First-principles data

SevenNet-l3i5 (machine-learned potential) gives orthorhombic CdCa2As2 in No. 36 a cell volume of 518.0 Å³, a number of formula units Z of 4 and a volume per atom of 25.90 Å³.